- CoV2O3F6 (#5): PBE+U (remark: another spin order may be lower) magnetic moment 5.00 μB/formula unit